cubic Ru$_3$ZrC [Pm$\bar{3}$m, cubic], at 4 GPa
functional: PBEsol
remark: without LO-TO splitting
highest-frequency Γ mode without LO–TO splitting: 564 cm^-1

rhombohedral In$_8$P$_7$As [R3, rhombohedral]
functional: GFN1-xTB (tight binding)
remark: without LO-TO splitting
highest-frequency Γ mode without LO–TO splitting: 347 cm^-1